Calculations on La₂UN₄ (space group Pbam, orthorhombic) with r2SCAN shifted to the HSE06 gap yield a long-wavelength limit of the optical refractive index n∞ of 2.78, a clamped-ion dielectric permittivity ε(∞) of 7.73, a real part of the complex refractive index at 589 nm of 3.01, a double refraction at long wavelengths of 0.040, a Δn at 589 nm of 0.064 and a direct absorption onset at α = 1 μm⁻¹ of 2.75 eV. With r2SCAN shifted to the HSE06 gap with spin–orbit coupling, we obtain for Rb₄Ac₃BiS₈ (space group R3̄m, rhombohedral) a long-wavelength limit of the optical refractive index n∞ of 2.25, a clamped-ion dielectric permittivity ε(∞) of 5.05, a real part of the complex refractive index at 589 nm of 2.42, a double refraction at long wavelengths of 0.133, a Δn at 589 nm of 0.189 and an Abbe number (νd) of 7.3. With r2SCAN shifted to the HSE06 gap, we obtain for K4PtO4 (space group C2/m) a long-wavelength limit of the optical refractive index n∞ of 2.00, a clamped-ion dielectric permittivity ε(∞) of 3.98, a real part of the complex refractive index at 589 nm of 2.01, a double refraction at long wavelengths of 0.453, a Δn at 589 nm of 0.834 and a direct absorption onset at α = 1 μm⁻¹ of 1.52 eV. With r2SCAN+U shifted to the HSE06 gap, we obtain for KBaFeF₆ (space group P312, trigonal) a long-wavelength limit of the optical refractive index n∞ of 1.45, a clamped-ion dielectric permittivity ε(∞) of 2.11, a real part of the complex refractive index at 589 nm of 1.46, a double refraction at long wavelengths of 0.009, a Δn at 589 nm of 0.009 and an Abbe number (νd) of 58.